Simulation summary

r2SCAN with HSE06 band edges gives F substituting for O (FO) in MgSeO3 (space group No. 62) (Wyckoff 8d, x = 0.18, y = 0.08, z = 0.36) an unpaired electron count at charge +1 of 0.00, an unpaired electron count at charge 0 of 1 and an unpaired electron count at charge -1 of 0.00.
r2SCAN with HSE06 band edges gives the Y vacancy (VY) in YAl3N4 (space group No. 8) (remark: further charges may be stable) an unpaired electron count at charge +1 of 0.00, an unpaired electron count at charge 0 of 1, an unpaired electron count at charge -1 of 0.00, an unpaired electron count at charge -2 of 1 and an unpaired electron count at charge -3 of 0.00.
r2SCAN with HSE06 band edges gives the W vacancy (VW) in Ca3WO6 (space group No. 148) (Wyckoff position 3a (0, 0, 0)) (remark: further charges may be stable) an unpaired electron count at charge +3 of 1, an unpaired electron count at charge +2 of 0.00, an unpaired electron count at charge +1 of 1, an unpaired electron count at charge 0 of 0.00, an unpaired electron count at charge -1 of 1 and an unpaired electron count at charge -2 of 0.00.
r2SCAN with HSE06 band edges predicts that Sb substituting for Te (SbTe) in Be5Te3Se2 (space group No. 119) (Wyckoff site 2c, atomic coordinates 0, 0.5, 0.25) (remark: further charges may be stable) has an unpaired electron count at charge 0 of 1 and an unpaired electron count at charge -1 of 0.00.